DFT results

formula & symmetry & functional & result \\
\hline
intermetallic V$_2$MoPd$_9$ & P4/mmm & r2SCAN meta-GGA & V 3d PDOS at E$_F$ (states/eV/V atom) 1.45; Mo 4d PDOS at E$_F$ (states/eV/Mo atom) 1.45; Pd 4d PDOS at E$_F$ (states/eV/Pd atom) 0.30 \\
intermetallic NbRuRhPd & Pmmm & r2SCAN meta-GGA & Nb 4d PDOS at E$_F$ (states/eV/Nb atom) 0.31; Ru 4d PDOS at E$_F$ (states/eV/Ru atom) 0.96; Rh 4d PDOS at E$_F$ (states/eV/Rh atom) 0.79; Pd 4d PDOS at E$_F$ (states/eV/Pd atom) 0.37 \\
intermetallic Ti$_{12}$InSn$_3$ & Pmmm & r2SCAN meta-GGA & Ti 3d PDOS at E$_F$ (states/eV/Ti atom) 0.69; In 5s PDOS at E$_F$ (states/eV/In atom) 0.010; In 5p PDOS at E$_F$ (states/eV/In atom) 0.16; Sn 5s PDOS at E$_F$ (states/eV/Sn atom) 0.008; Sn 5p PDOS at E$_F$ (states/eV/Sn atom) 0.11 \\
La2Cu3AuSn4 & P-4m2 & r2SCAN meta-GGA & La 5d PDOS at E$_F$ (states/eV/La atom) 0.54; La 4f PDOS at E$_F$ (states/eV/La atom) 0.11; Cu 3d PDOS at E$_F$ (states/eV/Cu atom) 0.11; Au 5d PDOS at E$_F$ (states/eV/Au atom) 0.11; Sn 5s PDOS at E$_F$ (states/eV/Sn atom) 0.042; Sn 5p PDOS at E$_F$ (states/eV/Sn atom) 0.37 \\
LaNi$_2$PSb & P4/nmm & r2SCAN meta-GGA & La 5d PDOS at E$_F$ (states/eV/La atom) 0.28; La 4f PDOS at E$_F$ (states/eV/La atom) 0.083; Ni 3d PDOS at E$_F$ (states/eV/Ni atom) 0.48; Sb 5s PDOS at E$_F$ (states/eV/Sb atom) 0.019; Sb 5p PDOS at E$_F$ (states/eV/Sb atom) 0.32; P 3p PDOS at E$_F$ (states/eV/P atom) 0.18 \\
intermetallic Tb$_5$Au$_2$Bi & I4/mcm & r2SCAN meta-GGA & Tb 5d PDOS at E$_F$ (states/eV/Tb atom) 0.92; Au 5d PDOS at E$_F$ (states/eV/Au atom) 0.080; Bi 6s PDOS at E$_F$ (states/eV/Bi atom) 0.018; Bi 6p PDOS at E$_F$ (states/eV/Bi atom) 0.18 \\
TiMoAs & P-62m & r2SCAN meta-GGA & Ti 3d PDOS at E$_F$ (states/eV/Ti atom) 0.39; Mo 4d PDOS at E$_F$ (states/eV/Mo atom) 0.54; As 4s PDOS at E$_F$ (states/eV/As atom) 0.009; As 4p PDOS at E$_F$ (states/eV/As atom) 0.072 \\
Ba2ZnBi5 & I4mm & r2SCAN+rVV10 & Ba 5d PDOS at E$_F$ (states/eV/Ba atom) 0.28; Zn 3d PDOS at E$_F$ (states/eV/Zn atom) 0.008; Bi 6s PDOS at E$_F$ (states/eV/Bi atom) 0.029; Bi 6p PDOS at E$_F$ (states/eV/Bi atom) 0.49 \\
intermetallic Mg$_5$Ga$_4$ & C2/m & r2SCAN meta-GGA & Ga 4s PDOS at E$_F$ (states/eV/Ga atom) 0.079; Ga 4p PDOS at E$_F$ (states/eV/Ga atom) 0.60 \\
Ge$_2$N$_2$Sr$_3$ & P2$_1$/m & r2SCAN meta-GGA & Sr 4d PDOS at E$_F$ (states/eV/Sr atom) 0.12; Ge 4s PDOS at E$_F$ (states/eV/Ge atom) 0.009; Ge 4p PDOS at E$_F$ (states/eV/Ge atom) 0.22; N 2p PDOS at E$_F$ (states/eV/N atom) 0.092 \\
AuInTe & P3m1 & r2SCAN+rVV10 & Au 5d PDOS at E$_F$ (states/eV/Au atom) 0.098; In 5s PDOS at E$_F$ (states/eV/In atom) 0.13; In 5p PDOS at E$_F$ (states/eV/In atom) 0.18; Te 5s PDOS at E$_F$ (states/eV/Te atom) 0.021; Te 5p PDOS at E$_F$ (states/eV/Te atom) 0.54 \\
intermetallic SrIrGa$_4$ & Cmcm & r2SCAN meta-GGA & Sr 4d PDOS at E$_F$ (states/eV/Sr atom) 0.38; Ir 5d PDOS at E$_F$ (states/eV/Ir atom) 0.40; Ga 4s PDOS at E$_F$ (states/eV/Ga atom) 0.043; Ga 4p PDOS at E$_F$ (states/eV/Ga atom) 0.31 \\
cesium rubidium plutonium bromide Cs$_3$RbPu$_2$Br$_9$ & C2/m & r2SCAN+U & Pu 6d PDOS at E$_F$ (states/eV/Pu atom) 0.027; Pu 5f PDOS at E$_F$ (states/eV/Pu atom) 2.99; Br 4p PDOS at E$_F$ (states/eV/Br atom) 0.025 \\
barium nickel silver nitride Ba$_2$NiAgN & P4/mmm & r2SCAN meta-GGA & Ba 5d PDOS at E$_F$ (states/eV/Ba atom) 0.44; Ni 3d PDOS at E$_F$ (states/eV/Ni atom) 0.52; Ag 4d PDOS at E$_F$ (states/eV/Ag atom) 0.015; N 2p PDOS at E$_F$ (states/eV/N atom) 0.26 \\
ordered Hf$_{0.5}$Ti$_{0.5}$In & P4/mmm & r2SCAN meta-GGA & Hf 5d PDOS at E$_F$ (states/eV/Hf atom) 0.84; Ti 3d PDOS at E$_F$ (states/eV/Ti atom) 1.07; In 5s PDOS at E$_F$ (states/eV/In atom) 0.011; In 5p PDOS at E$_F$ (states/eV/In atom) 0.15 \\
titanium vanadium nitride Ti$_3$VN & Pm$\bar{3}$m & r2SCAN meta-GGA & Ti 3d PDOS at E$_F$ (states/eV/Ti atom) 0.66; V 3d PDOS at E$_F$ (states/eV/V atom) 1.04; N 2p PDOS at E$_F$ (states/eV/N atom) 0.029 \\